Computed values

When monoclinic Li4CuNpO6 (C2) is calculated with r²SCAN shifted to the HSE06 gap, the direct absorption onset at α = 1 μm⁻¹ is 3.14 eV, the calculated absorption onset relative to the band gap is 0.15 eV, the direct absorption onset at α = 10 μm⁻¹ is 4.15 eV, the linear absorption coefficient (direct transitions, 589 nm) is 0.00 per μm and the maximum theoretical PV efficiency for a 0.5-micrometer-thick absorber (direct absorption only) is 2.2 %.

When orthorhombic Na2InF5 (Cmcm) is calculated with r²SCAN shifted to the HSE06 gap, the direct absorption onset at α = 1 μm⁻¹ is 7.39 eV, the calculated absorption onset relative to the band gap is 0.45 eV, the direct absorption onset at α = 10 μm⁻¹ is 7.87 eV, the linear absorption coefficient (direct transitions, 589 nm) is 0.00 per μm and the maximum theoretical PV efficiency for a 0.5-micrometer-thick absorber (direct absorption only) is 0.0 %.

When orthorhombic CsAg2Cl3 (Immm) is calculated with r²SCAN+rVV10 shifted to the HSE06 gap, the direct absorption onset at α = 1 μm⁻¹ is 3.80 eV, the calculated absorption onset relative to the band gap is 0.78 eV, the direct absorption onset at α = 10 μm⁻¹ is 5.13 eV, the linear absorption coefficient (direct transitions, 589 nm) is 0.00 per μm and the maximum theoretical PV efficiency for a 0.5-micrometer-thick absorber (direct absorption only) is 0.2 %.

We ran r²SCAN+U+rVV10 shifted to the HSE06 gap on monoclinic GeV2Br6 (C2/m) and found that its direct absorption onset at α = 1 μm⁻¹ is 3.42 eV, its calculated absorption onset relative to the band gap is 0.10 eV, its direct absorption onset at α = 10 μm⁻¹ is 3.84 eV, its linear absorption coefficient (direct transitions, 589 nm) is 0.00 per μm and its maximum theoretical PV efficiency for a 0.5-micrometer-thick absorber (direct absorption only) is 1.6 %.